Calculated properties

We ran r2SCAN on CaAu$_{2}$F$_{8}$ [I422] and found that its largest component of the Pockels tensor is 0.73 pm/V, its (n³r)_max is 3.02 pm/V and its largest electro-optic n³r normalised to the permittivity along the field is 0.68 pm/V.
When digallium pentatelluride (Ga$_{2}$Te$_{5}$) [Cc] is calculated with r2SCAN and r2SCAN+rVV10, the largest component of the Pockels tensor is 11.4 pm/V, the (n³r)_max is 439 pm/V and the largest electro-optic n³r normalised to the permittivity along the field is 34.0 pm/V.